Task: estimate the r2SCAN+rVV10 result for orthorhombic Cs2H2Cl3F (Fmm2).
Answer: electron mass (along b) 0.46 m_e, electron mass (along a) 0.49 m_e and electron mass (along c) 0.52 m_e

Q: What does DFT-r2SCAN give for LuOsH5 (Cmcm)?
A: The electron mass (along c) is 0.32 m_e, the electron mass (along b) is 1.0 m_e and the electron mass (along a) is 2.8 m_e.

Task: estimate the r2SCAN+U result for triclinic Lu2V2O7 (P1).
Answer: electron mass (at 25° from the normal to the bc plane) 5.4 m_e, electron mass (at 12° from [11−1]) 6.8 m_e and electron mass (at 16° from [011]) 18 m_e

Q: What does DFT-r2SCAN give for monoclinic RbPuO(PO4) (C2/c)?
A: The electron mass (along c) is 1.4 m_e.

Q: What does DFT-r2SCAN give for triclinic Sr4Nb3O10(PO4) (P1)?
A: The electron mass (along a) is 0.94 m_e and the electron mass (normal to the ac plane) is 43 m_e.

Q: What does DFT-r2SCAN give for tetragonal Li2GaBO4 (I-4)?
A: The electron mass (in the ab plane) is 0.59 m_e and the electron mass (along c) is 0.50 m_e.

Q: What does r2SCAN+rVV10 give for tetragonal CsPb2Br5 (I4/mcm)?
A: The electron mass (in the ab plane) is 0.36 m_e and the electron mass (along c) is 21 m_e.

Task: estimate the r2SCAN+rVV10 result for monoclinic C4H13Cl2N5O2 (C2/c).
Answer: electron mass (at 5° from the normal to the ab plane) 4.7 m_e, electron mass (along b) 9.8 m_e and electron mass (at 5° from a) 12 m_e

Q: What does DFT-r2SCAN give for monoclinic K3NaMo2O8 (C2/c)?
A: The electron mass (along a) is 3.2 m_e and the electron mass (along b) is 4.2 m_e.

Task: estimate the r2SCAN+rVV10 result for orthorhombic SrLaAuSeS2 (Cmcm).
Answer: electron mass (along a) 0.33 m_e, electron mass (along b) 0.39 m_e and electron mass (along c) 0.42 m_e

Q: What does r2SCAN+rVV10 give for tetragonal Pb4GeS5 (I4)?
A: The electron mass (in the ab plane) is 0.26 m_e and the electron mass (along c) is 0.30 m_e.

Task: estimate the DFT-r2SCAN result for monoclinic Sr3Ac2UN6 (C2/m).
Answer: electron mass (at 8° from [101]) 2.3 m_e, electron mass (along b) 2.8 m_e and electron mass (at 7° from [10−1]) 3.4 m_e

Q: What does r2SCAN+rVV10 give for RbGaPo2 (I4/mcm)?
A: The electron mass (in the ab plane) is 0.27 m_e and the electron mass (along c) is 0.26 m_e.

Task: estimate the r2SCAN+U result for Rb2NaTiF6 (Immm).
Answer: electron mass (along a) 16 m_e and electron mass (along b) 27 m_e

Q: What does r2SCAN+U give for monoclinic MnSO3 (P2_1/c)?
A: The electron mass (along b) is 3.5 m_e, the electron mass (along [101]) is 11 m_e and the electron mass (at 24° from [10−1]) is 24 m_e.

Task: estimate the DFT-r2SCAN result for triclinic Rb4HfO4 (P-1).
Answer: electron mass (at 26° from [10−1]) 0.45 m_e, electron mass (at 19° from the normal to the ac plane) 0.49 m_e and electron mass (at 9° from [101]) 0.51 m_e

Q: What does r2SCAN+rVV10 give for monoclinic Na2PmDyTe4 (P2/m)?
A: The electron mass (along b) is 0.40 m_e, the electron mass (along a) is 0.43 m_e and the electron mass (normal to the ab plane) is 0.63 m_e.

Q: What does DFT-r2SCAN give for monoclinic RbVO(P2O7) (P2_1/c)?
A: The electron mass (along a) is 3.6 m_e.

Task: estimate the r2SCAN+U result for orthorhombic CuNiF5 (Immm).
Answer: electron mass (along c) 5.2 m_e, electron mass (along b) 9.5 m_e and electron mass (along a) 12 m_e

Task: estimate the r2SCAN+rVV10 result for orthorhombic Ge3TeSe2 (Cmc2_1).
Answer: electron mass (along a) 0.32 m_e, electron mass (along b) 0.38 m_e and electron mass (along c) 1.5 m_e

Q: What does DFT-r2SCAN give for Ca2BN2H (Pnma)?
A: The electron mass (along a) is 1.0 m_e, the electron mass (along c) is 1.4 m_e and the electron mass (along b) is 1.8 m_e.

Q: What does r2SCAN+rVV10 give for triclinic C11H9F2N3O (P-1)?
A: The electron mass (at 10° from b) is 22 m_e.

Q: What does r2SCAN+rVV10 give for monoclinic SbS2 (C2/m)?
A: The electron mass (along b) is 0.26 m_e, the electron mass (at 3° from a) is 0.83 m_e and the electron mass (at 3° from the normal to the ab plane) is 1.6 m_e.

Q: What does r2SCAN+rVV10 give for CsScGeBr6 (P312)?
A: The electron mass (in the ab plane) is 34 m_e.

Q: What does DFT-r2SCAN give for tetragonal Rb2NaPuOF5 (I4mm)?
A: The electron mass (in the ab plane) is 50 m_e.

Task: estimate the r2SCAN+U result for triclinic RaFe2F7 (P-1).
Answer: electron mass (at 4° from a) 47 m_e

Q: What does r2SCAN+rVV10 give for monoclinic Li3DyEr2Te6 (C2/m)?
A: The electron mass (along a) is 0.36 m_e, the electron mass (along b) is 0.36 m_e and the electron mass (normal to the ab plane) is 0.49 m_e.

Q: What does r2SCAN+rVV10 give for RbLaSiSe4 (P21/m)?
A: The electron mass (along b) is 0.63 m_e, the electron mass (at 4° from a) is 1.1 m_e and the electron mass (at 4° from the normal to the ab plane) is 7.5 m_e.

Q: What does DFT-r2SCAN give for orthorhombic Tm3InS6 (Pnnm)?
A: The electron mass (along c) is 0.31 m_e, the electron mass (along a) is 0.60 m_e and the electron mass (along b) is 1.6 m_e.

Q: What does r2SCAN+rVV10 give for InAlSe2 (Cm)?
A: The electron mass (at 3° from the normal to the bc plane) is 0.40 m_e, the electron mass (along b) is 0.49 m_e and the electron mass (at 3° from c) is 1.3 m_e.

Q: What does DFT-r2SCAN give for orthorhombic Cd(HF2)2 (Fddd)?
A: The electron mass (along b) is 0.49 m_e, the electron mass (along a) is 0.50 m_e and the electron mass (along c) is 0.55 m_e.

Task: estimate the DFT-r2SCAN result for Fr3TeF8 (I-42m).
Answer: electron mass (in the ab plane) 9.4 m_e and electron mass (along c) 17 m_e